Computed values

## orthorhombic Cu2Au3In (space group #65)
r2SCAN results
imaginary part of the dielectric constant due to interband transitions at 3 eV: 7.9
imaginary part of the dielectric constant due to interband transitions at 5 eV: 4.9

## AgAu5 (space group Amm2)
r2SCAN results
imaginary part of the dielectric constant due to interband transitions at 0.5 eV: 51
imaginary part of the dielectric constant due to interband transitions at 0.75 eV: 11
imaginary part of the dielectric constant due to interband transitions at 1 eV: 4.6
imaginary part of the dielectric constant due to interband transitions at 1.25 eV: 2.7
imaginary part of the dielectric constant due to interband transitions at 1.5 eV: 2.2
imaginary part of the dielectric constant due to interband transitions at 2 eV: 2.4

## orthorhombic Ti3Nb3Si4 (space group #38)
r2SCAN results
imaginary part of the dielectric constant due to interband transitions at 3 eV: 17
imaginary part of the dielectric constant due to interband transitions at 5 eV: 11

## tetragonal Sr5Ge2Si (space group #140)
r2SCAN results
imaginary part of the dielectric constant due to interband transitions at 0.5 eV: 3.9
imaginary part of the dielectric constant due to interband transitions at 0.75 eV: 5.8
imaginary part of the dielectric constant due to interband transitions at 1 eV: 6.3
imaginary part of the dielectric constant due to interband transitions at 1.25 eV: 7.3
imaginary part of the dielectric constant due to interband transitions at 1.5 eV: 11
imaginary part of the dielectric constant due to interband transitions at 2 eV: 12

## orthorhombic TiNb6Pt (space group #38)
r2SCAN results
imaginary part of the dielectric constant due to interband transitions at 3 eV: 16
imaginary part of the dielectric constant due to interband transitions at 5 eV: 13

## monoclinic Y2IrGe (space group #11)
r2SCAN results
imaginary part of the dielectric constant due to interband transitions at 0.5 eV: 54
imaginary part of the dielectric constant due to interband transitions at 0.75 eV: 35
imaginary part of the dielectric constant due to interband transitions at 1 eV: 36
imaginary part of the dielectric constant due to interband transitions at 1.25 eV: 32
imaginary part of the dielectric constant due to interband transitions at 1.5 eV: 23
imaginary part of the dielectric constant due to interband transitions at 2 eV: 15

## monoclinic Sc2Ru4Ga3 (space group #12)
r2SCAN results
imaginary part of the dielectric constant due to interband transitions at 3 eV: 15
imaginary part of the dielectric constant due to interband transitions at 5 eV: 12

## tetragonal CaAg6Ga2 (space group #123)
r2SCAN results
imaginary part of the dielectric constant due to interband transitions at 0.5 eV: 79
imaginary part of the dielectric constant due to interband transitions at 0.75 eV: 78
imaginary part of the dielectric constant due to interband transitions at 1 eV: 46
imaginary part of the dielectric constant due to interband transitions at 1.25 eV: 27
imaginary part of the dielectric constant due to interband transitions at 1.5 eV: 16
imaginary part of the dielectric constant due to interband transitions at 2 eV: 9.0

## PuGe3 (space group Pm-3m)
r2SCAN results
imaginary part of the dielectric constant due to interband transitions at 0.5 eV: 68
imaginary part of the dielectric constant due to interband transitions at 0.75 eV: 57
imaginary part of the dielectric constant due to interband transitions at 1 eV: 68
imaginary part of the dielectric constant due to interband transitions at 1.25 eV: 60
imaginary part of the dielectric constant due to interband transitions at 1.5 eV: 52
imaginary part of the dielectric constant due to interband transitions at 2 eV: 39

## orthorhombic Sc2NiS (space group #63)
r2SCAN results
imaginary part of the dielectric constant due to interband transitions at 3 eV: 9.4
imaginary part of the dielectric constant due to interband transitions at 5 eV: 5.9

## CaPd6Si4 (space group P-6m2)
r2SCAN results
imaginary part of the dielectric constant due to interband transitions at 0.5 eV: 49
imaginary part of the dielectric constant due to interband transitions at 0.75 eV: 51
imaginary part of the dielectric constant due to interband transitions at 1 eV: 40
imaginary part of the dielectric constant due to interband transitions at 1.25 eV: 32
imaginary part of the dielectric constant due to interband transitions at 1.5 eV: 21
imaginary part of the dielectric constant due to interband transitions at 2 eV: 14

## trigonal Zr3GeCN (space group #164)
r2SCAN results
imaginary part of the dielectric constant due to interband transitions at 0.5 eV: 64
imaginary part of the dielectric constant due to interband transitions at 0.75 eV: 49
imaginary part of the dielectric constant due to interband transitions at 1 eV: 40
imaginary part of the dielectric constant due to interband transitions at 1.25 eV: 35
imaginary part of the dielectric constant due to interband transitions at 1.5 eV: 30
imaginary part of the dielectric constant due to interband transitions at 2 eV: 20

## hexagonal Ba2NiAuAs2 (space group #187)
r²SCAN+rVV10 results
imaginary part of the dielectric constant due to interband transitions at 3 eV: 6.0
imaginary part of the dielectric constant due to interband transitions at 5 eV: 6.9

## trigonal CuMn2O6 (space group #162)
r²SCAN+U results
imaginary part of the dielectric constant due to interband transitions at 3 eV: 6.5
imaginary part of the dielectric constant due to interband transitions at 5 eV: 7.0

## tetragonal Ca2Pd7InP3 (space group #119)
r2SCAN results
imaginary part of the dielectric constant due to interband transitions at 0.5 eV: 35
imaginary part of the dielectric constant due to interband transitions at 0.75 eV: 38
imaginary part of the dielectric constant due to interband transitions at 1 eV: 43
imaginary part of the dielectric constant due to interband transitions at 1.25 eV: 28
imaginary part of the dielectric constant due to interband transitions at 1.5 eV: 20
imaginary part of the dielectric constant due to interband transitions at 2 eV: 17

## cubic Mg3Ni6Ga2 (space group #229)
r2SCAN results
imaginary part of the dielectric constant due to interband transitions at 3 eV: 8.8
imaginary part of the dielectric constant due to interband transitions at 5 eV: 5.7